Calculated properties

Q: What does optB88-vdW give for Ni3Te4 (space group R-3m) (at 5 GPa)?
A: The electronic density of states near the Fermi level (within about 0.2 eV) is 0.688 states/eV per atom.

Q: What does WC give for Ru1 Si2 (space group I4/mcm, no. 140)?
A: The electronic density of states near the Fermi level (within about 0.2 eV) is 0.434 states/eV per atom.

Q: What does DFT-HSE06 give for Ti3MoAl2 (space group P4/mmm) (at 6 GPa) (remark: doubtful: the run may have ended in a false, metastable or unconverged electronic or spin state)?
A: The electronic density of states near the Fermi level (within about 0.2 eV) is 0.336 states/eV per atom.

Q: What does BEEF-vdW give for the Mo2 N4 Nb1 Ti1 (11-20) surface (space group P-6m2, no. 187) (4.3 Å thick film)?
A: The electronic density of states near the Fermi level (within about 0.2 eV) is 0.758 states/eV per atom.

Q: What does r²SCAN+SOC give for B1 Ni1 Rh2 Y1 (space group P4/mmm, no. 123)?
A: The electronic density of states near the Fermi level (within about 0.2 eV) is 0.062 states/eV per atom.

Q: What does HISS give for Rh1 Sn2 (space group Fm-3m, no. 225)?
A: The electronic density of states near the Fermi level (within about 0.2 eV) is 0.296 states/eV per atom, the ⟨vF⟩ is 10.47 10⁵ m/s, the Hill shear modulus is 34.05 GPa, the Hill-averaged Young's modulus is 93.62 GPa, the C11 is 174.5 GPa and the C12 is 99.70 GPa.

Task: estimate the r²SCAN+SOC result for Al4 As1 Bi3 (space group R3m, no. 160).
Answer: electronic density of states near the Fermi level (within about 0.2 eV) 0.019 states/eV per atom

Q: What does DFT-PBEsol give for the (010) surface of Pt5PdGe2Si (space group Amm2) (17.1 Å film)?
A: The electronic density of states near the Fermi level (within about 0.2 eV) is 0.279 states/eV per atom.

Task: estimate the DFT (LDA) result for Al1 As3 B4 P2 (space group Fmm2, no. 42).
Answer: electronic density of states near the Fermi level (within about 0.2 eV) 0.047 states/eV per atom

Task: estimate the HISS result for In (space group I4/mmm) (+1.6% uniaxial strain along [110], other dimensions held).
Answer: electronic density of states near the Fermi level (within about 0.2 eV) 0.361 states/eV per atom and ⟨vF⟩ 18.57 10⁵ m/s

Task: estimate the HSE12s result for the Au4 Pd1 Sc1 (010) surface (space group C2/m, no. 12) (4.3 Å thick film).
Answer: electronic density of states near the Fermi level (within about 0.2 eV) 0.457 states/eV per atom

Task: estimate the MS-B86bl result for Ag1 In3 (space group Pmmn, no. 59).
Answer: electronic density of states near the Fermi level (within about 0.2 eV) 0.385 states/eV per atom

Task: estimate the DFT-PBEsol result for InBi (space group P4/mmm).
Answer: electronic density of states near the Fermi level (within about 0.2 eV) 0.580 states/eV per atom

Q: What does DFT-HSE06 give for Nb1 P2 Sc1 (space group R-3m, no. 166)?
A: The electronic density of states near the Fermi level (within about 0.2 eV) is 0.299 states/eV per atom and the ⟨vF⟩ is 5.778 10⁵ m/s.

Q: What does DFT-PBEsol give for Cd2 Ra1 Sb2 (space group P-3m1, no. 164)?
A: The electronic density of states near the Fermi level (within about 0.2 eV) is 0.046 states/eV per atom.

Task: estimate the DFT-PBEsol result for Mn4 Ta1 Ti1 (space group F-43m, no. 216).
Answer: electronic density of states near the Fermi level (within about 0.2 eV) 1.414 states/eV per atom, spin polarization near EF -0.25 % and maximum local spin moment 0.538 μB